Formula, Symmetry, System, Functional, Remark, Result
a-ZrO2, -, "B_i center, mean over sites", r2SCAN, the same calculation in HSE06 failed its lab check; a learned potential made the glass, (2+/3+) CTL above the VBM 3.41 eV; (+/2+) CTL above the VBM 3.40 eV; (+/3+) CTL above the VBM 3.41 eV
Ge(110)/GaAs(110) stack, -, -, r²SCAN+rVV10, -, work of separation 2.10 J/m2; shortest interatomic distance across the interface 2.43 Å; interface dipole potential 0.140 eV
SrIn2As2, P63/mmc, -, HSE06, -, calculated minimum vertical gap between the valence and conduction bands 0.20 eV; calculated density 5.45 g/cm^3; E_compound − E_competing phases -51 meV/atom
Y2ScZn2, Immm, -, r2SCAN, -, σ_abs/V for a small spherical nanoparticle in water at λ = 400–700 nm 29 μm²/μm³; σ_abs/V for a small spherical nanoparticle in water at λ = 700–1350 nm 7.5 μm²/μm³
CH4, I-43m, at 2 GPa, DD-r²SCANH, -, calculated Eg^dir 12.70 eV
Hf2NiAg3, P4mm, -, r2SCAN, -, net magnetization 0.0 μB per atom
Pt3Ga2Sn, P2_1/m, -, r2SCAN, -, cell volume per atom 18 Å³/atom
C6H9GdO9, P2_1, -, r²SCAN+rVV10, -, hole effective density of states (Nv) at 300 K 1e+20 per cm³; ΔE to next VB (same spin) 0.11 eV; energy separation between the spin-up and spin-down valence-band maxima 0.03 eV
KN5, Pnma, -, r²SCAN + SOC, -, r²SCAN energy gap with spin-orbit interaction 6.05 eV
t-CPPD (Ca2P2O7·2H2O), -, holes, r²SCAN + SOC, "The holes are so heavy that they may hop rather than move in bands, which the calculation assumes", peak thermoelectric power factor per relaxation time at 300 K 6.1 ×10¹⁰ W/(m K² s); peak thermoelectric power factor per relaxation time at 600 K 7.0 ×10¹⁰ W/(m K² s); peak thermoelectric power factor per relaxation time at 900 K 6.6 ×10¹⁰ W/(m K² s)
skutterudite Co2Ge3S3, R-3, "S vacancy, site 18f at 0.05 0.45 0.1", r²SCAN with HSE06 band edges, further charges may be stable, acceptor ionization energy (−/0) 0.87 eV; (−/0) CTL below the CBM 0.32 eV; (2−/−) CTL above the VBM 1.03 eV; (2−/−) CTL below the CBM 0.16 eV
Ba4AgIn(101) slab, P4/mmm, 7.9 Å film, r2SCAN, -, density of states within about 0.2 eV of the Fermi energy 0.935 states/eV per atom
SrZnOTe, P6_3mc, electrons, r²SCAN + SOC, -, peak thermoelectric power factor per relaxation time at 300 K 22 ×10¹⁰ W/(m K² s); peak thermoelectric power factor per relaxation time at 600 K 59 ×10¹⁰ W/(m K² s); peak thermoelectric power factor per relaxation time at 900 K 91 ×10¹⁰ W/(m K² s)
MnSc2S2Se2, P1, -, HSE06, -, calculated bandgap 2.8 eV
KNa2In3Cl6, C2/m, -, r²SCAN+rVV10, -, effective mass of electrons along the crystallographic b axis 0.60 mₑ; c-axis electron effective mass 1.1 mₑ; electron effective mass perpendicular to the bc plane 7.8 mₑ
Ca2YAg2Al7, R-3m, -, r2SCAN, -, L* 81; CIE a* -1; CIE 1976 b* coordinate -3; C* (CIELAB color) 3
ordered Rb0.5Li0.5OsO4, C2/m, -, r2SCAN, -, convex hull distance ΔE_hull 35 meV/atom; cohesion energy 4.80 eV per atom; calculated density 4.93 g/cm^3; formation enthalpy with spin-orbit coupling -1.354 eV per atom
Mg3TeO6, P2_1/c, -, r2SCAN, -, b-axis hole effective mass 4.1 mₑ; hole effective mass at 22° from the normal to the bc plane 5.4 mₑ; hole effective mass at 3° from [10−1] 11 mₑ
Ba4Rh2AuZn, P-6m2, -, HSE06, -, calculated bandgap 0.0 eV
Li4NpO5, I4/m, -, Boltzmann equation in r²SCAN+rVV10, -, fraction of the phonon thermal conductivity carried by interband tunneling at 300 K (r2SCAN BTE) 11.49 %; r2SCAN BTE mode-averaged phonon linewidth normalized by frequency at 300 K 6.91 %
VPd6Ga, P4/mmm, -, r2SCAN, -, ρλ product along the least favorable axis 30.7 ×10⁻¹⁶ Ω m²
ScGeBiTe4, R3m, "sheet, 1 layer", rev-vdW-DF2, -, energy of cleavage 0.4 J/m2
Sr4GeSb, C2/c, -, r2SCAN, -, ρλ product along the least favorable axis 833 ×10⁻¹⁶ Ω m²; transport spin polarization 12 %
LaGaSi, P3m1, -, r2SCAN, -, C11 169 GPa; C12 41.8 GPa; C13 46.3 GPa; C33 88.0 GPa; C44 70.0 GPa; C14 -12.2 GPa
Rb3Tl2I5, C2/m, "Te on I's site, site 2c at 0 0 0.5", HSE06, -, (0/+) CTL above the VBM 0.68 eV; donor ionization energy (0/+) 3.13 eV; acceptor ionization energy (−/0) 1.21 eV; (−/0) CTL below the CBM 2.60 eV
ScCu4Si2, R-3m, -, r2SCAN, -, absorptive part of the interband relative permittivity at 0.5 eV 68; absorptive part of the interband relative permittivity at 0.75 eV 47; absorptive part of the interband relative permittivity at 1 eV 30; absorptive part of the interband relative permittivity at 1.25 eV 20; absorptive part of the interband relative permittivity at 1.5 eV 15; absorptive part of the interband relative permittivity at 2 eV 6.7
Cs4RbAuO2Se, P4/mmm, -, SevenNet-0 (machine-learned potential), -, elastic tensor component C44 5.64 GPa; Poisson's ratio (Hill) 0.303; polycrystalline longitudinal sound velocity 2.477 km/s; vt (polycrystal) 1.316 km/s; θD^el 130.2 K
TiFeRhAl(100) slab, F-43m, "outermost layer half a layer of FeRh, subsurface TiAl", r2SCAN, -, calculated surface band gap 0.00 eV
Ba2CoWO6, Fm-3m, "neutral O vacancy, O-rich", r²SCAN+U, -, ΔM_tot 0.0 μB
Ba6RhPt2Ag, R3, -, r2SCAN, "metallic, and in good metals electrons carry most of the heat", Pugh's ductility index (B/G) 2.45; longitudinal sound velocity 2.47 km/s; transverse speed of sound 1.27 km/s; Debye-averaged speed of sound 1.42 km/s; ΘD 124 K; theoretical minimum κL 0.24 W m⁻¹ K⁻¹
ordered Cs0.5K0.5HgSb0.5As0.5, P3m1, -, r²SCAN+rVV10, -, calculated bandgap 0.0 eV
Ta2Ni3Ga(10-10) slab, P6_3/mmc, -, r2SCAN, -, electron work function 4.7 eV